Simulation summary

| Crystal | Symmetry | Method | Result |
|---|---|---|---|
| GaS | No. 140 | GGA-PBEsol | unit cell volume (Z = 8) 319.0 Å³ |
| Li3Y2PuS6 | C2/m | r²SCAN | unit cell volume (Z = 2) 499.4 Å³; volume per atom 20.81 Å³ |
| Sb2Te3 | No. 12 | PET-OMat-S+D3(BJ) (machine-learned potential) | unit cell volume (10 atoms) 319.3 Å³ |
| RbPb2I5 | I4/mcm | PET-MAD-S 1.6 (machine-learned potential) | unit cell volume (Z = 4) 1297 Å³ |